DFT results

Crystal, Space group, Case, Method, Remark, r2SCAN energy of NH₃ fragments coadsorbed on neighboring sites [eV]
CaAgP, P63/mmc, (10-11) surface, r²SCAN, "on (10−11), N next to Ca, H to P", -0.80